Pd₂AuIn (P4/mmm) by GGA-PBEsol => unit cell volume (4 atoms) 64.95 Å³
In₄NSb₃ (Pmm2) by r²SCAN => unit cell volume 232.6 Å³, number of atoms in the cell 8